Computed values

monoclinic ordered Sn0.5Ge0.5Se2 in #10 by r²SCAN+D3(BJ) => cell volume 147.4 Å³, number of atoms in the cell 6
rhombohedral InCrO2 in #166 by PET-OMat-S (machine-learned potential) => unit cell volume (hexagonal axes, 12 atoms) 160.4 Å³
monoclinic Ta2Nb4Se15 in #8 by SevenNet-l3i5 (machine-learned potential) => volume of the unit cell (Z = 2) 1145 Å³
orthorhombic CsGdCdSe3 in #63 by DFT (LDA) => unit-cell volume (Z = 4) 705.4 Å³
SrScSi in P4/nmm by DFT (r2SCAN) => volume of the unit cell (Z = 2) 163.4 Å³, volume per atom 27.23 Å³
tetragonal Ti2NbCu12 in #87 by DFT (r2SCAN) => volume of the conventional unit cell 375.0 Å³, number of atoms in the cell 30
rhombohedral V3Mn4Ge in #166 by DFT-PBEsol => volume of the conventional unit cell (hexagonal axes, Z = 3) 275.6 Å³, volume per atom 11.48 Å³
tetragonal PbSn4S5 in #79 by DFT-PBEsol => unit cell volume 482.9 Å³, number of formula units Z 2
Ga4AlP5 in R3m by PET-OMat-S (machine-learned potential) => volume of the unit cell (hexagonal axes) 626.1 Å³, number of formula units Z 3
monoclinic Hf2SnO6 in #5 by DFT-PBEsol => conventional cell volume 416.2 Å³, number of formula units Z 2, volume per atom 23.12 Å³
cubic Ta2WRu in #225 by SevenNet-0 (machine-learned potential) => cell volume V (Z = 4) 265.3 Å³
orthorhombic Dy3Mn2Sn9 in #71 by DFT-PBE => unit cell volume (Z = 2) 708.7 Å³
triclinic beryllium tungstate in #2 by hybrid DFT (HSE06) => unit cell volume 126.2 Å³, number of atoms in the cell 12, volume per atom 10.52 Å³
trigonal CsK2Br3 in #164 by DFT (r2SCAN) => cell volume 240.1 Å³, number of atoms in the cell 6
trigonal Sn2Sb2Se5 in #164 by HSE06+D3 => unit-cell volume 231.8 Å³, number of formula units Z 1, volume per atom 25.76 Å³
orthorhombic Al5N3O3 in #25 by MACE-MPA-0 (machine-learned potential) => unit cell volume 127.7 Å³, number of atoms in the cell 11
rhombohedral RhPtCu2 in #160 by DFT-PBEsol => volume of the unit cell (hexagonal axes) 156.8 Å³, number of formula units Z 3
trigonal Ti3Ru4Ni2Al3 in #164 by DFT-PBEsol => volume of the unit cell (12 atoms) 159.3 Å³, volume per atom 13.28 Å³
trigonal CoRhZrTe6 in #163 by r²SCAN+rVV10 => unit-cell volume 485.3 Å³, number of formula units Z 2
tetragonal TiTaZn2 in #123 by r²SCAN+rVV10 => unit-cell volume (4 atoms) 61.51 Å³
KLa2PTe2 in P-3m1 by r²SCAN+rVV10 => cell volume (6 atoms) 205.4 Å³
tetragonal WRu2In in #123 by DFT (r2SCAN) => unit-cell volume 62.97 Å³, number of formula units Z 1, volume per atom 15.74 Å³
tetragonal Mn2Pt3 in #139 by OFR2 (remark: not the ground state) => unit-cell volume 146.6 Å³, number of atoms in the cell 10
tetragonal MoCo3Si2 in #123 by DFT (r2SCAN) => unit cell volume (Z = 1) 67.15 Å³
cubic Al12AgAu3 in #229 by MACE-MPA-0 (machine-learned potential) => volume of the unit cell 523.0 Å³, number of formula units Z 2
GeSnC2 in R3m by RPBE => unit-cell volume (hexagonal axes) 185.3 Å³, number of formula units Z 3
Al2InGaO6 in R3 by DFT-PBEsol => cell volume V (hexagonal axes, 30 atoms) 291.3 Å³
In3AsP2 in Cc by r²SCAN+rVV10 => unit cell volume (Z = 4) 631.7 Å³
orthorhombic AuHfN in #59 by DFT (r2SCAN) => cell volume 95.76 Å³, number of atoms in the cell 6, volume per atom 15.96 Å³
pyrite-type osmium disulfide in #205 by hybrid DFT (HSE06) => cell volume V 175.8 Å³, number of formula units Z 4
rhombohedral ScAlN2 in #166 by DFT-PBEsol => unit cell volume (hexagonal axes) 117.1 Å³, number of formula units Z 3
WS7F48 in Im-3m by rev-vdW-DF2 => cell volume (Z = 2) 1701 Å³